Calculated properties

## Ti2Rh (I4/mcm)
DFT (r2SCAN) results
total spin moment per formula unit: 0.00 μB